MnRh₂Se₄ [Fd3̄m], evaluated at temperature T = 300 K | DFT-r2SCAN | κ_lat 15 W/mK | lattice contribution to thermal conductivity in the isotopically pure limit 15 W/mK | lattice thermal conductivity at a crystallite size of 100 nm 6.7 W/mK | lattice thermal diffusivity 8.0 mm²/s | constant-volume heat capacity 1.87 MJ/(m³ K) | heat-capacity-weighted anharmonic phonon linewidth as a percentage of frequency 0.37
Ta2MoMn [Fm-3m] | DFT-r2SCAN | closest Ta–Mn contact distance 2.72 angstrom | closest Ta–Mo contact distance 2.72 angstrom